Computed values

crystal & space group & functional & result \\
\hline
ordered Cs0.25K0.75Cl & Cmmm & DFT-HSE06 & volume of the conventional unit cell 558.7 Å³; number of atoms in the cell 16 \\
Mo2Nb4Ta3 & P-3m1 & DFT-HSE06 & volume of the conventional unit cell 155.2 Å³; number of atoms in the cell 9 \\
H2MoO4Sc & Fdd2 & r2SCAN+U & volume of the conventional unit cell (Z = 8) 605.4 Å³ \\
GaSr2Zn3 & Cm & DFT-r2SCAN & volume of the conventional unit cell 283.3 Å³; number of formula units Z 2 \\
Ge3LaRu & I4mm & BEEF-vdW & volume of the conventional unit cell (10 atoms) 204.6 Å³ \\
Bi2In3O4F7 & Aem2 & r2SCAN+rVV10 & volume of the conventional unit cell (Z = 4) 814.7 Å³; volume per atom 12.73 Å³ \\
FeGeK2O4 & C2221 & r2SCAN+U & volume of the conventional unit cell (32 atoms) 504.6 Å³ \\
GaInP2 & R3m & optB88-vdW & volume of the conventional unit cell (hexagonal axes) 579.1 Å³; number of formula units Z 6; volume per atom 24.13 Å³ \\